Po3AsP (space group P2/c), +2.25% biaxial strain in the (100) plane by SCAN+rVV10 → elastic strain energy 5.143 meV atom⁻¹, half-trace of the in-plane stress tensor (compression negative) 1.517 GPa
Al₃N₂P (space group P3m1), +3% shear strain between [0001] and [11-20] by SevenNet-0 (machine-learned potential) → elastic strain energy 1.764 meV atom⁻¹, shear stress 1.429 GPa